1. Mg2AgAl3 [P6_3/mmc, No. 194]: r2SCAN B_0 75 GPa
2. La6Mg23 [Fm-3m, No. 225]: r2SCAN cell volume per atom 26.6 Å3/atom
3. Na3Li(SO4)2 [P-1, No. 2]: HSE06 calculated E_g^dir 7.48 eV
4. V2W2Mo3 [C2/m, No. 12]: r2SCAN unscreened Drude plasma energy 6.68 eV, lowest bare plasma energy over all polarisations 6.43 eV, lowest-energy plasmon 10.98 eV, −Re(ε)/Im(ε) at a wavelength of 633 nm 0.07, total solar absorptance of an opaque surface 35 %, daylight transmission at 10 nm thickness 16 %
5. In0.5Ga0.5P/In0.375Al0.375Ga0.25P interface on GaAs(001): HSE06 + spin-orbit coupling ΔE_c (second layer relative to the first layer) 0.00165 eV, ΔE_v (first layer relative to the second layer) 0.166 eV, calculated E_g(first layer) 1.94 eV, calculated E_g(second layer) 2.11 eV
6. Ca4MnFe3O10 [P21/c]: r2SCAN T_ord (mean field) 777 K, paramagnetic Curie temperature θ_p -745 K
7. Sc2Ti3Sn4 [P2_1/c, No. 14]: r2SCAN volume magnetization μ_0M 0.15 T, spin polarization ratio at the Fermi level 15 %
8. LuBi3O6 [R-3, No. 148]: HSE06 calculated E_g^dir 3.55 eV, calculated fundamental gap including spin–orbit effects 3.10 eV
9. La2Zn4Al3Si [P-4m2, No. 115]: r2SCAN optical absorption per unit volume of a small spherical particle in water between 400 and 700 nm 12 μm²/μm³, optical absorption per unit volume of a small spherical particle in water between 700 and 1350 nm 4.6 μm²/μm³
10. K2UMoO6 [I4/mmm, No. 139]: r²SCAN+U occupation n_3p per K atom 6.0, centroid of the occupied K 3p PDOS (E_VBM = 0) -12.71 eV, occupation n_6d per U atom 1.7, centroid of the occupied U 6d PDOS (E_VBM = 0) -4.26 eV, occupation n_5f per U atom 2.4, centroid of the occupied U 5f PDOS (E_VBM = 0) -3.14 eV
11. calcium yttrium aluminate [I4mm, No. 107]: r2SCAN bulk-to-shear modulus ratio 1.55, longitudinal wave velocity 8.47 km/s, S-wave velocity V_S 4.99 km/s, average acoustic velocity 5.53 km/s, θ_Debye 736 K, κ_L,min 2.1 W/mK
12. Sr8PtGa2 [C2/m]: r²SCAN+rVV10 E_f -0.33 eV/atom
13. Ca4Ta2O9 [P6_3/m, No. 176]: SevenNet-l3i5 (machine-learned potential) lowest optical-branch frequency at the BZ center (negative for an imaginary mode) -69.61 cm⁻¹
14. Tl3HoSb2Se6 [C2/m, No. 12]: r²SCAN+rVV10 principal component of the electric field gradient at the antimony site -1.75 ×10²¹ V/m², EFG asymmetry parameter η at the Sb site 0.07, magnitude of the Sb quadrupole coupling constant 23.0 MHz, max. NQR freq. (Sb) 6.91 MHz
15. hafnium(IV) sulfide [Fd-3m, No. 227], p-type transport: r²SCAN + spin-orbit coupling (remark: The undoped crystal's own electrons and holes change the coefficient by 10 μV/K or more up to 10¹⁸ per cm³ at 900 K, and the second set's often at heavier doping and lower temperature too. Those values hang on the gap, and on giving electrons and holes the same relaxation time. r2SCAN usually makes a gap too narrow. HSE06 gives these bands a gap of 1.37 eV) largest ratio of power factor to scattering time at 300 K with a thermopower of at least 100 μV/K in magnitude 8.2 ×10¹⁰ W/(m K² s)
16. MoNiAl [P-6m2, No. 187]: RPA@r²SCAN (remark: doubtful: it includes the strain energy of another functional's geometry) E_f -0.07 eV/atom
17. La2Lu2SiGeO [P4/mmm, No. 123], superlattice period 2 + 2: optPBE-vdW (remark: doubtful: it includes the strain energy of another functional's geometry) E_f -1.44 eV/atom
18. MgZr2Cu6 [P6/mmm, No. 191]: r2SCAN L* (CIELAB colour) 80, a* coordinate in CIELAB color space 7, CIELAB b* 4, C* 8
19. YAu6In [C2/m, No. 12]: r2SCAN principal component of the electric field gradient at the yttrium site -3.43 ×10²¹ V/m², EFG asymmetry parameter η at the Y site 0.54, principal component of the electric field gradient at the indium site -5.96 ×10²¹ V/m², EFG asymmetry parameter η at the In site 0.02, magnitude of the In quadrupole coupling constant 111 MHz, max. NQR freq. (In) 18.5 MHz
20. SnPbGe3Si3 [Pm, No. 6]: LDA E_f 0.15 eV/atom
21. SiSSe [P2_1/c, No. 14], 2D slab, 3-layer slab: rVV10 surface ionization potential 6.17 eV
22. SrZn2Si2 [I4/mmm]: r2SCAN E_f -0.36 eV/atom
23. Ac2SnI2 [R-3m]: r²SCAN+rVV10 depth of the monolayer conduction band minimum below the vacuum level 3.97 eV, monolayer thickness t (top to bottom atomic plane) 7.73 Å, layer strain upon isolation from the bulk 0.0 %, repeat distance per layer in the bulk 10.97 Å, shortest interatomic distance between layers 4.28 Å
24. LaTlSSe [R3m, No. 160], (11-20) face, 8.6 Å thick film: HSE06 surface ionization potential 4.86 eV
25. Sn2Si3Ge3 [Pm], +2% uniaxial strain along [001]: PBEsol lowest optical-branch frequency at the BZ center (negative for an imaginary mode) 42.23 cm⁻¹
26. Sn4Bi [P21/c]: HSE06 calculated fundamental gap including spin–orbit effects 0.00 eV
27. cubic V3Sn(100)/cubic HoTe(100) interface: r²SCAN+rVV10 separation work 1.56 J/m^2, shortest interatomic distance across the interface 2.68 Å, interfacial contact potential 0.35 eV
28. CsRbNa2Ti2O6 [Amm2], +3.6% uniaxial strain along [100]: r²SCAN+D3(BJ) ΔE vs. the undeformed cell 12.48 meV/atom, uniaxial stress (tension positive) 7.323 GPa
29. K2Mg3SiP4 [C222, No. 21]: r2SCAN density 2.08 g/cm^3, energy above the convex hull of competing phases 28 meV/atom, cohesive energy of the solid 3.20 eV/atom
30. KMgBO3 [P2_13, No. 198]: strained cells' stresses (r²SCAN) longitudinal elastic constant supplied to AMSET 97 GPa
31. NaSr3NbO6 [R-3c], at 300 K: r2SCAN phonon frequency at which cumulative κ_lat reaches 50% of the total 57 cm⁻¹, phonon frequency at which cumulative κ_lat reaches 90% of the total 164 cm⁻¹
32. Hf2NbCN2 [I4mm, No. 107], point defect Zr_Hf (next to 4 C and 2 N), 1 of 10 replaced: optB88-vdW electronic density of states near the Fermi level (within about 0.4 eV) 0.317 states/eV per atom